Computed values

DFT (r2SCAN) predicts that Sr4Sb2O9 (P21/c) has a bulk modulus B of 121 GPa.

r2SCAN+rVV10 predicts that MgSnN<sub>2</sub> (magnesium tin nitride) (Pna2<sub>1</sub>) has a volume per atom of 13.8 Å3/atom.

DFT (r2SCAN) gives pyrochlore yttrium iridate a single-axis rms displacement u<sub>rms</sub> (Y, 0 K) of 0.037 Å, a single-axis rms displacement u<sub>rms</sub> (Ir, 0 K) of 0.024 Å and a single-axis rms displacement u<sub>rms</sub> (O, 0 K) of 0.052 Å.

DFT (r2SCAN) gives La<sub>2</sub>PdInO<sub>6</sub> (P2<sub>1</sub>/c) a maximum spin moment within an atomic sphere of 0.54 μ_B and an energy difference E<sub>non</sub>-AM − E<sub>AM</sub> between the most stable non-altermagnetic and altermagnetic orders of -12 meV per magnetic atom.

MS2 gives Ag<sub>3</sub>BiSe<sub>4</sub> (I-42m) ((001) plane strained biaxially by +2.4%) a D(E) averaged from about 0.2 eV below to about 0.2 eV above E<sub>F</sub> of 0.480 states/eV per atom.

r2SCAN+rVV10 shifted to the HSE06 gap predicts that Cs<sub>2</sub>SeBr<sub>2</sub>Cl<sub>4</sub> (I4/mmm) has a long-wavelength limit of the optical refractive index n<sub>∞</sub> of 2.15, an electronic dielectric constant of 4.62, a n(589 nm) of 2.33, a long-wavelength birefringence of 0.181, a birefringence value (Δn) at λ = 589 nm of 0.297 and a reciprocal dispersive power of 7.3.

a calculation of effective masses (r2SCAN on HSE06's structure, without spin-orbit coupling) predicts that ScAl7N8 (Cm) has a direction-averaged hole mass of 2.60 m_e, an effective hole mass m<sub>h</sub>* along the direction of smallest mass of 1.20 m_e, a hole effective mass in the heaviest direction of 7.29 m_e, a hole density-of-states effective mass of 6.56 m_e, a VB1–VB2 splitting at the VBM of 0.30 eV and a minimum VB1–VB2 splitting over states near the VBM of 0.05 eV.

PET-MAD-S 1.6 (machine-learned potential) gives CsNbCl<sub>6</sub> (cesium hexachloroniobate(V)) (R-3) a lowest zone-center optical phonon frequency (negative if imaginary) of 43.04 cm-1.

r2SCAN+rVV10 predicts that Cd<sub>3</sub>TeSe<sub>2</sub> (Fdd2) has a CBM effective mass of 0.10 m_e.

r2SCAN with spin–orbit coupling predicts that electron carriers in Sr<sub>6</sub>CaHf(BO<sub>3</sub>)<sub>6</sub> (R-3) has an absolute Seebeck coefficient S(T = 600 K) at doping level N = 1e+18 cm⁻³ of -650 μV/K, an absolute Seebeck coefficient S(T = 600 K) at doping level N = 1e+19 cm⁻³ of -452 μV/K, an absolute Seebeck coefficient S(T = 600 K) at doping level N = 1e+20 cm⁻³ of -261 μV/K and an absolute Seebeck coefficient S(T = 600 K) at doping level N = 1e+21 cm⁻³ of -100 μV/K.

DFT (r2SCAN) gives Pt<sub>3</sub>CuSi<sub>5</sub> (C2/c) a ρλ product along the least favorable axis of 18.4 ×10⁻¹⁶ Ω m².

r2SCAN+rVV10 with HSE06 band edges gives interstitial hydrogen in Cs<sub>2</sub>Te<sub>3</sub> (Cmc2<sub>1</sub>) a ZPL for capture of a valence-band hole (initial charge state 0) of 0.74 eV, a lattice reorganization energy λ (h⁺ capture, initial q = 0) of 0.24 eV, an avg. phonon energy (h⁺ capture at q = 0) of 17 meV, a classical hole capture barrier (q = 0) of 0.26 eV, a luminescence peak if a centre of charge 0 captures a hole radiatively of 0.50 eV and a PL FWHM (300 K, hole capture, initial charge 0) of 0.27 eV.

SCAN gives Ti<sub>2</sub>CrWMn<sub>2</sub> (P4mm) (superlattice period 1 + 1) a calculated bandgap of 0.00 eV.

r2SCAN with HSE06 band edges gives O vacancy in Bi7Ta3O18 (C2/m) (site 8j at 0.19 0.2 0.92) (remark: further charges may be stable; The perfect crystal gains by a distortion that a defect or a carrier set off in another calculation, so it is probably unstable at 0 K, and these numbers are for the undistorted form) a transition level (2+/0) above E<sub>v</sub> of 2.54 eV and a transition level (2+/0) below E<sub>c</sub> of 1.00 eV.

r2SCAN+rVV10 predicts that Ba<sub>3</sub>As<sub>2</sub>S<sub>8</sub> (P-3m1) has a modulus of rigidity of 20.0 GPa, a Young modulus of 51.2 GPa, a Poisson's coefficient ν of 0.28, a density of 3.95 g/cc, a bulk modulus of elasticity of 38.1 GPa and an elastic anisotropy index Aᵁ of 0.67.

DFT (r2SCAN) predicts that CaMoRuP2 (I-4m2) has a mean Bader atomic volume of calcium of 13.0 Å3, a mean Bader atomic volume of molybdenum of 16.2 Å3, a mean Bader atomic volume of ruthenium of 18.1 Å3 and a mean Bader atomic volume of phosphorus of 18.3 Å3.

r2SCAN with HSE06 band edges gives F on Se's site in YCuSe2 (P2/m) (site 2n at 0.26 0.5 0.17, in the growth that favours it most) a defect formation energy of the +1 charge state for E<sub>F</sub> at the valence band edge of 0.77 eV, a defect formation energy of the 0 charge state for E<sub>F</sub> at the valence band edge of 2.35 eV and a defect formation energy of the -1 charge state for E<sub>F</sub> at the valence band edge of 4.26 eV.

DFT (r2SCAN) gives Cs2CeCl6 (Fm-3m) a bulk modulus B of 11 GPa.

hybrid DFT (HSE06) predicts that the (100) facet of HgC<sub>4</sub>N<sub>2</sub>H<sub>4</sub>Br<sub>2</sub> (C2/m) (thickness t = 11.9 Å) (remark: doubtful: this method may have relaxed the cell to another structure than the given one) has a surface IP of 6.88 eV.

DFT (r2SCAN) gives CdP2 (I4122) a bulk modulus B of 53 GPa.

DFT (r2SCAN) gives Na3PaNp2N6 (C2/m) a crystal binding energy relative to isolated atoms of 5.15 eV atom⁻¹, a density of 7.79 g/cc and an E<sub>form</sub> (SOC) of -1.239 eV atom⁻¹.

DFT (r2SCAN) predicts that NdMnSbO (P4/nmm) has a basal-plane hole effective mass of 0.36 m_e and a hole mass parallel to the c-axis of 14 m_e.

DFT (r2SCAN) predicts that ScZr2 (C2/c) has a free-carrier plasma energy without interband screening of 2.93 eV, an unscreened plasma energy (minimum over polarisation directions) of 2.85 eV, a lowest plasmon excitation energy of 8.93 eV, a plasmonic quality factor −ε<sub>1</sub>/ε<sub>2</sub> at 633 nm of 0.07, a solar absorptance α<sub>s</sub> (opaque) of 40 % and a light transmittance τ<sub>v</sub> of a 10 nm layer of 18 %.

r2SCAN with HSE06 band edges gives diamond(110) contacted by Hf<sub>3</sub>Rh<sub>5</sub> (remark: this method failed its lab check) an n-SBH of 4.30 eV and a p-SBH of 0.99 eV.

r2SCAN+rVV10 gives C17H14CuN5S (P-1) a single-crystal elastic constant C11 of 27.2 GPa, a single-crystal elastic constant C12 of 8.8 GPa, a single-crystal elastic constant C13 of 15.8 GPa, a single-crystal elastic constant C22 of 16.9 GPa, a single-crystal elastic constant C23 of 10.8 GPa and a single-crystal elastic constant C33 of 25.4 GPa.

DFT (r2SCAN) gives Au<sub>2</sub>Sn<sub>3</sub> (P6<sub>3</sub>/mmc) a single-crystal elastic constant C11 of 101 GPa, a single-crystal elastic constant C12 of 72.5 GPa, a single-crystal elastic constant C13 of 62.8 GPa, a single-crystal elastic constant C33 of 110 GPa and a single-crystal elastic constant C44 of 15.6 GPa.

DFT (r2SCAN) predicts that Sn-119 Mossbauer data on Ca<sub>2</sub>Sn (dicalcium stannide) (P6<sub>3</sub>/mmc) has an isomer shift (IS) at the Sn site relative to CaSnO<sub>3</sub> or SnO<sub>2</sub> of 1.81 mm/s, a Sn Mössbauer ΔE<sub>Q</sub> of -0.31 mm/s, a Sn-site V<sub>zz</sub> of 3.79 ×10²¹ V/m² and a η of the EFG at Sn of 0.00.

hybrid DFT (HSE06) predicts that C8H15AlN4O8P2 (P-1) has a calculated smallest valence-to-conduction band separation at the same k-point of 5.77 eV and a calculated electronic band gap E<sub>g</sub> with SOC included of 5.78 eV.

DFT (r2SCAN) gives a dilute solid solution of manganese in B2 CoGa (remark: it replaces Ga; with a chemical potential of -0.38 eV for the replaced atom) a ΔH<sub>sol</sub> (elemental solute reference) of -0.32 eV.

DFT (r2SCAN) gives matlockite-type neodymium oxychloride (T = 300 K) a third-order anharmonic force in classically sampled thermal configurations as a percent of the harmonic force of 14, a percent of heat-carrying phonon scattering due to four-phonon processes of 10 and a coherences' conductivity κ<sub>C</sub> as a percentage of total lattice thermal conductivity of 2.

DFT (r2SCAN) gives MnFeIrAl (F-43m) a CIE L* of 76, a redness (a*) of 3, a b* (CIELAB color) of -3 and a CIE 1976 a,b chroma of 4.

r2SCAN+rVV10 predicts that HgSbAs (P3m1) has a Sb-site V<sub>zz</sub> of -4.61 ×10²¹ V/m², a η of the EFG at Sb of 0.00, a magnitude of e²qQ/h at the Sb site of 60.5 MHz, a highest Sb NQR frequency of 18.2 MHz, an As-site V<sub>zz</sub> of -0.63 ×10²¹ V/m² and a η of the EFG at As of 0.00.